First-principles data

Measurements on Cu3ScS3 (trigonal, P-3) find a band gap of 1.86 eV (thermal gap from conductivity). Cu3ScS3 (R-3) was studied in HSE06, where its calculated band gap equals 2.10 eV.

TaNbCo3Al3 (P4mm) (+2% biaxial strain in the (001) plane) was studied in r2SCAN, where its calculated band gap equals 0.00 eV.

Ba3SrTa2O9 (P-3m1) (-2% biaxial strain in the (0001) plane) was studied in r2SCAN, where its calculated band gap equals 3.98 eV.

NbMo4Pt2Cu (P-4m2) was studied in SOGGA11, where its calculated band gap equals 0.00 eV.

Within r2SCAN, SnW2O8 (P2/c) is found to have a calculated band gap of 3.32 eV.

HfZr2TiO8 (C222) (+3% biaxial strain in the (010) plane) was studied in evGW@r2SCAN, where its calculated band gap equals 5.48 eV.

Within HSE06, Hg3SeS2 (Imm2) is found to have a calculated band gap of 0.12 eV.

When unstrained HfO2 (phase not stated) is measured, the band gap is 5.8 eV. Within HSE06, hafnium oxide (HfO2) (P42/nmc) (+4.5% uniaxial strain along [001]) is found to have a calculated band gap of 6.45 eV.

CrMnP2 (P21/m) was studied in HSE06, where its calculated band gap equals 0.00 eV.

CsRb3I8 (Cm) was studied in PBEsol, where its calculated band gap equals 1.22 eV.

CsKLaBiSe4 (P2/m) was studied in LDA, where its calculated band gap equals 1.52 eV.

CaMo3O(PO4)3 (P21/m) was studied in HSE06, where its calculated band gap equals 2.16 eV.

La3GaO6 (R-3) was studied in PBEsol, where its calculated band gap equals 3.68 eV.

Y4SiSe3 (Pm-3m) was studied in r2SCAN, where its calculated band gap equals 0.00 eV.

SrCaZnP2 (Cmc21) was studied in HSE06, where its calculated band gap equals 1.00 eV.

ZrVMo14 (Cmmm) was studied in r2SCAN, where its calculated band gap equals 0.00 eV.